Simulation summary

Q: What does PET-MAD-S 1.6 (machine-learned potential) give for KRbCd2F6 (space group Fm-3m)?
A: The cell volume is 677.9 Å³ and the number of atoms in the cell is 40.

Q: What does r²SCAN give for AlZn3 (space group No. 12)?
A: The cell volume (Z = 2) is 119.3 Å³.

Q: What does PET-OMat-S (machine-learned potential) give for Mg5S3TeSe (space group No. 44)?
A: The cell volume is 404.7 Å³, the number of formula units Z is 2 and the volume per atom is 20.23 Å³.

Task: estimate the GGA-PBEsol result for In3NaP2Te2 (space group No. 115).
Answer: cell volume (Z = 1) 247.3 Å³